{"compound": "YScAu2Ge2", "space_group": "P3m1", "system": "+1.6% biaxial strain in the (0001) plane, other dimensions held", "method": "HSE06 hybrid DFT", "remark": "doubtful: the average over energy may be far from the value at the Fermi level itself, and can even change the other way", "average DOS within approximately ±0.2 eV of the Fermi level [states/eV per atom]": 0.176}
{"compound": "(001) rock-salt AsNp surface", "system": "t_film = 5.7 Å", "method": "DFT-LDA", "average DOS within approximately ±0.2 eV of the Fermi level [states/eV per atom]": 4.210, "spin polarization near the Fermi level [%]": 93.48, "max. atomic spin moment m_s [Bohr magnetons]": 3.724}